| crystal | space group | functional | result |
|---|---|---|---|
| Na15CuSi16O16N16 | P1 | DFT-r2SCAN | conventional cell volume 734.7 Å³; number of atoms in the cell 64; volume per atom 11.48 Å³ |
| rhombohedral Al7P2As3Bi2 | R3m | SevenNet-l3i5 (machine-learned potential) | conventional cell volume (hexagonal axes, Z = 3) 1056 Å³ |